DFT results

Crystal	Space group	Theory	Result
MgSnSb$_2$	R3m, No. 160	SevenNet-0 (machine-learned potential)	unit cell volume (hexagonal axes, Z = 3) 429.7 Å³; volume per atom 35.80 Å³
HfNbO4	P-1, #2	r²SCAN+D4	conventional cell volume (12 atoms) 143.9 Å³
ZrTaC$_2$	P4/mmm, No. 123	MACE-MPA-0 (machine-learned potential)	volume of the conventional unit cell (Z = 1) 48.20 Å³
cobaltous chloride (CoCl$_2$)	Pbca, No. 61	GGA-PBE	volume of the unit cell 277.4 Å³; number of atoms in the cell 12
Cu2MgTe2	Fdd2	r²SCAN	conventional cell volume 927.2 Å³; number of atoms in the cell 40
GaAl$_4$As$_5$	Imm2, No. 44	GGA-PBE	conventional cell volume 475.1 Å³; number of formula units Z 2
Zn$_4$Se$_3$Te	Cm, No. 8	rev-vdW-DF2	volume of the unit cell 398.4 Å³; number of formula units Z 2
HfPt$_9$Ga$_2$	P4/mmm, No. 123	r²SCAN	unit cell volume 184.0 Å³; number of formula units Z 1
MgCoCuZn$_2$As$_3$	P1, No. 1	r²SCAN+rVV10	volume of the conventional unit cell 1325 Å³; number of atoms in the cell 80
La$_2$OSeF$_2$	P6$_3$/m, No. 176	r²SCAN	conventional cell volume 686.2 Å³; number of formula units Z 6
HfTi2Al	P4/mmm	r²SCAN	unit cell volume 71.00 Å³; number of atoms in the cell 4
digallium pentatelluride (Ga$_2$Te$_5$)	I4/m, No. 87	r²SCAN	unit cell volume 459.7 Å³; number of atoms in the cell 14; volume per atom 32.83 Å³
BaB$_2$O$_3$F$_2$	P31m, No. 157	GGA-PBE	volume of the unit cell (8 atoms) 90.40 Å³; volume per atom 11.30 Å³
Nb3Se	Pm-3n	HSE06	cell volume 133.5 Å³; number of formula units Z 2
FeIr2Ga3	P4/mmm	GGA-PBEsol	volume of the conventional unit cell (Z = 1) 77.93 Å³
V$_3$NiS$_6$	R$\bar{3}$, No. 148	PET-OMat-S (machine-learned potential)	conventional cell volume (hexagonal axes) 464.7 Å³; number of atoms in the cell 30; volume per atom 15.49 Å³